compound	space group	functional	vibrational entropy (50 K) [J/(mol K)]	vibrational entropy (100 K) [J/(mol K)]	vibrational entropy (200 K) [J/(mol K)]	vibrational entropy (298 K) [J/(mol K)]	vibrational entropy (600 K) [J/(mol K)]	vibrational entropy (1000 K) [J/(mol K)]
AgIn₅S₈	P4̄2m	r2SCAN+rVV10	83	189	361	484	717	892
Ti2Se	Pnma	DFT-r2SCAN	3.6	19.8	55.2	81.3	131.1	168.6
BaZn₂Sn₂O₇	I4/mmm	DFT-r2SCAN	20	76	187	277	463	611
Rb₂Cu(H₂P₂O₇)₂·2H₂O	P1̄	DFT-r2SCAN	68	180	369	524	884	1206
Sr3CaMn2O5S2	I-4m2	DFT-r2SCAN	23	90	222	325	532	693
Ba2CoTeO6	Fm-3m	r2SCAN+U	16	63	157	232	387	510
Bi₂Sn₄Se₇	C2/m	r2SCAN+rVV10	129	295	500	627	852	1017
AgSe₃I	Pmna	r2SCAN+rVV10	53.0	110.0	184.5	232.0	317.5	381.0
Sc3GaO6	R-3	DFT-r2SCAN	4	25	93	159	308	430
KAgTe	P6₃/mmc	r2SCAN+rVV10	28.5	65.7	112.8	141.9	193.5	231.6
Zn(AsF₆)₂	P1̄	r2SCAN+rVV10	32	94	220	326	550	732
Ti₃W	Fm3̄m	DFT-r2SCAN	18.8	53.2	108.4	145.2	213.2	263.6
PdPS	Pbcn	r2SCAN+rVV10	6.0	20.4	49.8	73.5	121.2	158.4
La2ZnTiO6	P21/c	DFT-r2SCAN	17	60	151	226	381	504
Mg₄ZnO₅	C2/m	DFT-r2SCAN	3	21	86	153	303	424
CaZn2(O2)(PO4)2	C2/c	DFT-r2SCAN	38	108	230	326	532	708
BaSn₄(PO₄)₆	R3̄	DFT-r2SCAN	46	154	388	592	1057	1460
LiAl(PO4)(OH)	P-1	DFT-r2SCAN	1.8	15.3	58.5	102.6	214.2	314.1
Ca₂Co₃O₈	P1̄	r2SCAN+U	6	34	114	195	382	540
SmBS₃	Pna2₁	DFT-r2SCAN	14.5	43.0	94.0	132.5	209.5	270.5
BaPtTe	P6₃/mmc	r2SCAN+rVV10	29.1	67.5	114.9	144.0	195.9	234.0
SrB6	Pm-3m	DFT-r2SCAN	4.2	16.8	46.9	77.7	161.0	238.7
Ca₂MgS₃	P3̄m1	DFT-r2SCAN	7.2	39.6	111.0	163.2	262.8	338.4
EuB₂O₄	Pbcn	DFT-r2SCAN	12.6	39.9	87.5	126.0	213.5	291.2